| compound | space group | case | functional | isomer shift against CaSnO3 or SnO2 (Sn) [mm/s] | quadrupole splitting (Sn) [mm/s] | field gradient Vzz (Sn) [×10²¹ V/m²] | field gradient's asymmetry (Sn) |
|---|---|---|---|---|---|---|---|
| Zn2SnSiAs4 | I-42m | 119Sn Mössbauer spectrum | r²SCAN | 1.86 | -0.21 | 2.48 | 0.00 |